Calculated properties

Pu₂O₂BrCl [P4mm, no. 99] / r2SCAN+rVV10 / electron density-of-states effective mass: 4.0 mₑ / effective density of states in the conduction band at 300 K: 2e+20 cm⁻³ / gap to the next-higher conduction band in the same spin channel: 0.19 eV / effective mass of a hole (m*h): 30 mₑ / hole DOS mass mdh: 19 mₑ / effective DOS Nv (T = 300 K): 2.1e+21 cm⁻³
CaNi₂AsN [Cmcm, no. 63] / r²SCAN / Ca-site Vzz: 3.21 ×10²¹ V/m² / EFG asymmetry (Ca): 0.40 / Ca quadrupolar coupling constant CQ (absolute value): 3.16 MHz / position of the highest-frequency peak in the calcium NQR spectrum: 0.667 MHz / Ni-site Vzz: 2.90 ×10²¹ V/m² / EFG asymmetry (Ni): 0.75
6H-CsCdCl₃ / r2SCAN+rVV10 / average Bader volume per Cs atom: 37.5 Å³ / average Bader volume per Cd atom: 15.3 Å³ / average Bader volume per Cl atom: 30.6 Å³
AgMg2AlS4 [I-42m], at 300 K / r²SCAN / lattice thermal conductivity (kL): 3.6 W/m·K / isotopically pure lattice thermal conductivity: 3.6 W/m·K / κ_lat (grain size 100 nm): 2.3 W/m·K / lattice heat diffusivity: 2.2 mm²/s / volumetric heat capacity at constant volume: 1.65 MJ/(m³ K) / heat-capacity-weighted phonon–phonon linewidth in per cent of frequency: 2.2
LaYAgZn [F4̄3m, no. 216] / HSEsol / calculated VBM–CBM gap: 0.00 eV
Al2SiTe6 [C2/c] / r2SCAN+rVV10 / number of electrons in occupied 3p states per Al atom: 1.8 / number of electrons in occupied 3p states per Si atom: 2.5 / number of electrons in occupied 5s states per Te atom: 1.8 / normalized first moment of the occupied Te 5s projected density of states about the VBM: -10.74 eV / number of electrons in occupied 5p states per Te atom: 4.2 / normalized first moment of the occupied Te 5p projected density of states about the VBM: -2.34 eV
NaLiTlBr3 [P21/m] / r2SCAN+rVV10 / mean atoms-in-molecules (AIM) charge on Na: 0.87 e / mean atoms-in-molecules (AIM) charge on Li: 0.89 e / mean atoms-in-molecules (AIM) charge on Tl: 0.69 e / mean atoms-in-molecules (AIM) charge on Br: -0.82 e
ZrO₂ glass, Ir substituting for Zr (IrZr), mean value for the sites sampled / HSE (remark: this method failed its lab check; a learned potential made the glass) / E(+/0) - E_VBM: 1.86 eV / donor ionization energy (+/0): 3.34 eV / acceptor ionization energy (0/-): 2.42 eV / E_CBM - E(0/-): 2.79 eV / E(-/2-) - E_VBM: 3.58 eV / E_CBM - E(-/2-): 1.63 eV